Computed values

r2SCAN+rVV10 run on CoSi₂(111)/Cu(111) interface finished: work per unit area to separate the interface into two free surfaces = 3.15 J/m2, shortest nearest-neighbor distance across the interface = 2.20 angstrom, V_CPD = 0.296 eV